Simulation summary

| crystal | symmetry | case | functional | result |
|---|---|---|---|---|
| MgRh2In2 | Imma, No. 74 | - | DFT (r2SCAN) | formation energy -0.53 eV/atom |
| LiLaSe2 | R-3m | - | r2SCAN+rVV10 | average QTAIM atomic volume of Li 4.3 Å^3; average QTAIM atomic volume of La 21.7 Å^3; average QTAIM atomic volume of Se 38.4 Å^3 |
| BaCu5As3 | Cmcm, No. 63 | - | DFT (r2SCAN) | formation energy -0.36 eV/atom |
| Ba6PtTi5O18 | P3m1, No. 156 | - | DFT (r2SCAN) | root mean square atomic displacement (O, ∥ c, 298 K) 0.082 Å; square root of the mean-square displacement (MSD) of O along an axis normal to c at 298 K 0.083 Å |
| CoNiPd2As2 | Ibam | - | DFT (r2SCAN) | interband imaginary permittivity ε″ at 0.5 eV 52; interband imaginary permittivity ε″ at 0.75 eV 29; interband imaginary permittivity ε″ at 1 eV 24; interband imaginary permittivity ε″ at 1.25 eV 30; interband imaginary permittivity ε″ at 1.5 eV 21; interband imaginary permittivity ε″ at 2 eV 16 |
| VSiO3 | C2/c, No. 15 | temp. 300 K | r2SCAN+U | phonon frequency below which 50% of the heat is carried 95 cm-1; phonon frequency below which 90% of the heat is carried 230 cm-1 |
| CsYPuBr6 | P-31c, No. 163 | - | r2SCAN+rVV10 | computed bandgap energy 0.62 eV |
| CuSiF6·4H2O | P21/c | - | hybrid DFT (HSE06) | largest absolute integrated magnetization in any Cu atomic sphere 0.81 Bohr magnetons |